Simulation summary

1. Pb4Zr3TiO12 (space group Pm): DFT-r2SCAN Kurtz–Perry effective second-harmonic generation coefficient dKP 5.97 pm/V, largest second-harmonic generation d coefficient for all-parallel polarisations 9.38 pm/V, Miller δ 0.060 pm/V
2. Mg2HgCdSe4 (space group I-42m): DFT-r2SCAN Kurtz–Perry effective second-harmonic generation coefficient dKP 19.1 pm/V, largest second-harmonic generation d coefficient for all-parallel polarisations 26.1 pm/V, Miller δ 0.168 pm/V
3. ScAs₃O₉ (space group Cc): DFT-r2SCAN Kurtz–Perry effective second-harmonic generation coefficient dKP 1.40 pm/V, largest second-harmonic generation d coefficient for all-parallel polarisations 2.24 pm/V, Miller δ 0.172 pm/V
4. ordered Mg₀.₆Hg₀.₄Se (space group I4̄m2): DFT-r2SCAN Kurtz–Perry effective second-harmonic generation coefficient dKP 33.5 pm/V, largest second-harmonic generation d coefficient for all-parallel polarisations 45.7 pm/V, Miller δ 0.223 pm/V
5. WO3 (space group P63cm): DFT-r2SCAN Kurtz–Perry effective second-harmonic generation coefficient dKP 12.6 pm/V, largest second-harmonic generation d coefficient for all-parallel polarisations 28.0 pm/V, Miller δ 0.242 pm/V